{"formula": "tetragonal TaNi₃", "case": "300 K", "xc": "r²SCAN", "cubic anharmonic force as a percentage of the harmonic force at classical thermal displacements": 13, "percentage contribution of four-phonon processes to the scattering of heat-carrying phonons": 6, "tunnelling contribution as a percentage of thermal conductivity": 1}
{"formula": "As2 Cd2 Pb1 Sb2 Sn1", "sg": "P1, No. 1", "xc": "OFR2", "remark": "doubtful: it includes the strain energy of another functional's geometry", "formation energy [eV/atom]": -0.03}
{"formula": "La3Pd2In3", "sg": "P-62m", "xc": "r²SCAN", "ρλ figure of merit along the worst transport axis [×10⁻¹⁶ Ω m²]": 29.2}
{"formula": "V-Fe-Ru compound V₃FeRu", "sg": "C2/m, No. 12", "xc": "r²SCAN", "formation energy [eV/atom]": -0.19}